[r2SCAN+rVV10] magnesium mercury cadmium telluride MgHg₂CdTe₄ (#121): energy above hull (E_hull) = 11 meV atom⁻¹, cohesive energy = 2.29 eV/atom, crystal density = 6.34 g cm⁻³, ΔHf (incl. SOC) = -0.460 eV/atom
[r²SCAN] CaZnOS (Pnma): energy above hull (E_hull) = 24 meV atom⁻¹, cohesive energy = 4.41 eV/atom, crystal density = 3.62 g cm⁻³ [expt.: CaZnOS (hexagonal, P63mc): density 3.66 g/cm³ (calculated from lattice parameters)]
[r2SCAN+rVV10] Rb₂ReOCl₅ (#107): energy above hull (E_hull) = 49 meV atom⁻¹, cohesive energy = 3.81 eV/atom, crystal density = 3.94 g cm⁻³, ΔHf (incl. SOC) = -1.691 eV/atom
[r2SCAN+rVV10] cesium sodium thallium bromide CsNaTl₂Br₈ (#82): energy above hull (E_hull) = 47 meV atom⁻¹, cohesive energy = 2.55 eV/atom, crystal density = 4.65 g cm⁻³, ΔHf (incl. SOC) = -1.002 eV/atom
[r²SCAN] Ni-Pd compound Ni₃Pd₅ (#123): energy above hull (E_hull) = 18 meV atom⁻¹, cohesive energy = 4.31 eV/atom, crystal density = 10.92 g cm⁻³
[r²SCAN] strontium palladium neptunium sulfide SrPdNpS₃ (#11): energy above hull (E_hull) = 68 meV atom⁻¹, cohesive energy = 4.94 eV/atom, crystal density = 6.19 g cm⁻³, ΔHf (incl. SOC) = -1.748 eV/atom
[r²SCAN] Sr2LaIrO6 (C2/m): energy above hull (E_hull) = 41 meV atom⁻¹, cohesive energy = 5.67 eV/atom, crystal density = 6.74 g cm⁻³, ΔHf (incl. SOC) = -2.517 eV/atom
[r2SCAN+rVV10] lithium calcium iridium chloride Li₂CaIrCl₈ (#2): energy above hull (E_hull) = 43 meV atom⁻¹, cohesive energy = 3.61 eV/atom, crystal density = 3.19 g cm⁻³, ΔHf (incl. SOC) = -1.661 eV/atom, atomisation energy per atom including spin-orbit effects = 3.54 eV/atom
[r2SCAN+rVV10] potassium gold selenide KAuSe₅ (#72): energy above hull (E_hull) = 17 meV atom⁻¹, cohesive energy = 2.98 eV/atom, crystal density = 5.29 g cm⁻³, ΔHf (incl. SOC) = -0.368 eV/atom
[r2SCAN+U+rVV10] C14H28CoN2O12 (P-1): energy above hull (E_hull) = 94 meV atom⁻¹, crystal density = 1.65 g cm⁻³
[r2SCAN+rVV10] C₈H₁₆CuN₈Pt (#2): energy above hull (E_hull) = 154 meV atom⁻¹, cohesive energy = 4.44 eV/atom, crystal density = 2.46 g cm⁻³, ΔHf (incl. SOC) = -0.094 eV/atom
[r2SCAN+U] NaUI6 (C2): energy above hull (E_hull) = 35 meV atom⁻¹, crystal density = 4.67 g cm⁻³